When C24H28B2CaN16O2 (P-1) is calculated with r2SCAN+rVV10, the heat of formation is -0.23 eV atom⁻¹.